First-principles data

NiO$_9$P$_2$W (Pnma, #62) / r2SCAN+U / elastic constant (C11): 163 GPa / elastic constant (C12): 48.6 GPa / elastic constant (C13): -0.3 GPa / elastic constant (C22): 221 GPa / elastic constant (C23): -1.3 GPa / elastic constant (C33): 33.8 GPa
La$_6$Pt$_3$Te (P2$_1$/m, #11) / r2SCAN meta-GGA / field gradient Vzz (Te): 4.17 ×10²¹ V/m² / field gradient's asymmetry (Te): 0.21
GaLi$_2$Mo$_4$O$_{16}$Rb$_3$ (I$\bar{4}$2d, #122) / r2SCAN+SOC / valence spin splitting: 0.00 meV / conduction spin splitting: 0.00 meV
Ca$_5$Mg$_4$Y(101) surface (P4/mmm, #123), 7.6 Å thick / PET-OMAD-S (machine-learned potential) / surface energy: 0.63 J/m2
Zn3PCl3 (Pm) / r2SCAN+rVV10 / volume: 23.5 Å³/atom
MoSSe$_3$Ta (P3m1, #156), V$_\text{Ta}^{0}$ (next to 3 S and 3 Se), relative to the pure elements, supercell of 48 atoms / r2SCAN+D3(BJ) / formation energy: 4.37 eV
Hf (R$\bar{3}$m, #166) / r2SCAN meta-GGA / absorption of a small sphere in water (400 to 700 nm): 15 μm²/μm³ / absorption of a small sphere in water (700 to 1350 nm): 4.9 μm²/μm³
La$_3$Os(001) surface (Pnma, #62), Os termination above La / r2SCAN meta-GGA / work function: 2.97 eV
K$_3$SbTe$_6$Y$_2$ (C2/m, #12) / r2SCAN+rVV10 / mean Bader basin volume (K): 22.4 Å³ / mean Bader basin volume (Y): 16.7 Å³ / mean Bader basin volume (Sb): 24.9 Å³ / mean Bader basin volume (Te): 49.2 Å³
Zr on GaSb(001) / r2SCAN with HSE06 band edges (remark: this method failed a lab check: a barrier's change between two contacts on one III–V crystal; this method failed a lab check: a barrier's change between two nitrides or other such compounds on Si or Ge) / electron barrier: 0.32 eV / hole barrier: 0.22 eV
ZrSi$_2$/GaP(110) stack / r2SCAN meta-GGA / interface energy: 0.557 J/m²
Ag$_2$Cl$_6$Pd (Pnnm, #58) / r2SCAN meta-GGA / formation energy: -0.63 eV/atom
P$_5$ScZr$_4$ (I4/mmm, #139) / r2SCAN meta-GGA / absorption of a small sphere in water (400 to 700 nm): 18 μm²/μm³ / absorption of a small sphere in water (700 to 1350 nm): 11 μm²/μm³
AlGeSe3 (R-3), temperature: 300 / r2SCAN+D4 / lattice thermal conductivity in r2SCAN with dispersion forces at 300 K in the best direction: 8.8 W/(m K) / mean lattice thermal conductivity with one isotope of each element at 300 K by the Boltzmann equation in r2SCAN: 6.48 W/(m K) / share of the heat-carrying phonons' scattering that is by four-phonon collisions at 300 K by the Boltzmann equation in r2SCAN: 3.0 % / free path beyond which half of the heat is carried at 300 K by the Boltzmann equation in r2SCAN: 73.8 nm / lattice thermal conductivity along a at 300 K by the Boltzmann equation in r2SCAN: 8.79 W/(m K) / lattice thermal conductivity along b at 300 K by the Boltzmann equation in r2SCAN: 8.79 W/(m K)
Sc$_3$Te$_4$ (Cmmm, #65) / r2SCAN+rVV10 / volume: 28.1 Å³/atom
F$_2$OSb$_2$Sr$_2$Zr$_2$ (I4/mmm, #139) / r2SCAN meta-GGA / field gradient Vzz (Sr): 3.40 ×10²¹ V/m² / field gradient's asymmetry (Sr): 0.10 / quadrupole coupling size (Sr): 25.1 MHz / highest NQR line (Sr): 4.18 MHz / field gradient Vzz (Zr): 13.0 ×10²¹ V/m² / field gradient's asymmetry (Zr): 0.33
F$_6$K$_2$Zr (P$\bar{6}$2m, #189) / r2SCAN meta-GGA (remark: doubtful) / hole mass (harmonic mean over directions): 7.630 m_e
O$_{10}$Si$_3$SrY$_2$ (P$\bar{1}$, #2) / r2SCAN meta-GGA / hole mass (at 3° from b): 3.2 m_e / hole mass (at 26° from the normal to the ab plane): 23 m_e / hole mass (at 26° from a): 30 m_e
alpha-Na$_3$S$_4$Sb / r2SCAN meta-GGA (remark: signs depend on the cell's orientation) / second-harmonic coefficient (d14): -14.1 pm/V
YNi5P3 (Cmcm) / r2SCAN meta-GGA / formation energy: -0.83 eV/atom
Ba$_2$Co$_4$La$_2$O$_{11}$ (P2/m, #10) / r2SCAN+U / field gradient's asymmetry (Ba): 0.69 / field gradient's asymmetry (La): 0.71
Al$_2$AuLa$_6$ (P$\bar{6}$2m, #189) / r2SCAN meta-GGA / resistivity times mean free path along worst axis: 31.5 ×10⁻¹⁶ Ω m² / spin polarisation of current: 5 %
C8H8ClN3S (P-1) / r2SCAN+rVV10 / elastic constant (C45): -2.1 GPa / elastic constant (C46): -0.1 GPa / elastic constant (C56): 4.0 GPa
GaLa$_2$Ni$_2$ (Immm, #71) / r2SCAN meta-GGA / colour CIELAB (L*): 80 / colour CIELAB (a*): 1 / colour CIELAB (b*): 1 / colour CIELAB (C*): 1
AuFe$_4$Zr$_5$ (P4/mmm, #123) / r2SCAN meta-GGA / mean Bader charge (Zr): 1.27 e / mean Bader charge (Fe): -1.23 e / mean Bader charge (Au): -1.44 e
PrBi2O4Cl (P4/mmm), holes / HSE06 hybrid DFT / Seebeck coefficient at 600 K (doping 1e+18 per cm³): 675 μV/K / Seebeck coefficient at 600 K (doping 1e+19 per cm³): 477 μV/K / Seebeck coefficient at 600 K (doping 1e+20 per cm³): 283 μV/K / Seebeck coefficient at 600 K (doping 1e+21 per cm³): 122 μV/K
Sr2YNbO6 (P21/c), (001) surface, ending in 2 O over YNb, from the bulk band edges / r2SCAN meta-GGA / surface electron affinity: 2.05 eV
ordered Mg$_{0.5}$Hg$_{0.5}$SnAs$_2$ (I$\bar{4}$, #82) / r2SCAN+SOC (remark: The undoped crystal's own electrons and holes change the coefficient by 10 μV/K or more up to 10¹⁸ per cm³ at 300 K, up to 10¹⁹ at 600 K and up to 10²⁰ at 900 K, and the second set's often at heavier doping and lower temperature too. Those values, of which some even have their sign reversed, hang on the gap, and on giving electrons and holes the same relaxation time. r2SCAN usually makes a gap too narrow. HSE06 gives these bands a gap of 0.41 eV) / undoped conductivity over relaxation time (300 K): 0.12 ×10¹⁸ per Ω m s / undoped conductivity over relaxation time (600 K): 0.64 ×10¹⁸ per Ω m s / undoped conductivity over relaxation time (900 K): 1.5 ×10¹⁸ per Ω m s
Fe$_2$KO$_8$P$_2$ (P2$_1$/c, #14) / r2SCAN+U / mean Bader basin volume (K): 20.1 Å³ / mean Bader basin volume (Fe): 9.2 Å³ / mean Bader basin volume (P): 2.8 Å³ / mean Bader basin volume (O): 15.0 Å³
HgO$_5$Ti$_2$(11$\bar{1}$) surface (P$\bar{1}$, #2) / r2SCAN meta-GGA / surface energy: 0.46 J/m2
AsInS$_4$ (I$\bar{4}$, #82), Si$_\text{As}$, optimal growth conditions for forming the defect / r2SCAN+rVV10 with HSE06 band edges / formation energy with Fermi level at valence band top (charge +1): 0.23 eV / formation energy with Fermi level at valence band top (charge 0): 0.62 eV / formation energy with Fermi level at valence band top (charge -1): 1.51 eV
CdIn2SiAs4 (I-42m), at 600 K / r2SCAN+rVV10 / frequency below which heat is carried (50%): 31 cm-1 / frequency below which heat is carried (90%): 81 cm-1